First-principles data

When ZnHfN2 [R32] is calculated with r2SCAN, the unit cell volume (hexagonal axes, 36 atoms) is 589.7 Å³.
We ran PET-OMat-S (machine-learned potential) on rutile SnO2 [P42/mnm] and found that its unit cell volume (Z = 2) is 75.76 Å³ and its volume per atom is 12.63 Å³.
We ran PBE on Li2PbO3 [C2/c] and found that its unit cell volume (24 atoms) is 267.8 Å³.
When HgIn2Te4 [I-42m] is calculated with AM05, the unit cell volume is 492.9 Å³ and the number of formula units Z is 2.
We ran r2SCAN on inverse Heusler CoMn₂Si and found that its unit cell volume (Z = 4) is 179.2 Å³ and its volume per atom is 11.20 Å³.
We ran r2SCAN+U on AuFeBiLaO₆ [Pc, No. 7] and found that its unit cell volume is 274.6 Å³ and its number of atoms in the cell is 20.
We ran PBE on YB₆ [Pm3̄m, No. 221] and found that its unit cell volume is 68.82 Å³ and its number of formula units Z is 1.
We ran r2SCAN+rVV10 on BiMn₃Na₃P₂ [P4/nmm, No. 129] and found that its unit cell volume is 373.7 Å³ and its number of atoms in the cell is 18.
When NiCuBr₃Cl [Pc, No. 7] is calculated with r2SCAN+U+rVV10, the unit cell volume is 276.5 Å³ and the number of atoms in the cell is 12.
When Zn₂SSe [P3m1, No. 156] is calculated with r2SCAN, the unit cell volume is 337.7 Å³ and the number of formula units Z is 4.
When wurtzite HgSe is calculated with WC, the unit cell volume is 117.7 Å³ and the number of atoms in the cell is 4.
When Zr₅Ge₃ [I4/mcm, No. 140] is calculated with r2SCAN, the unit cell volume is 633.0 Å³ and the number of formula units Z is 4.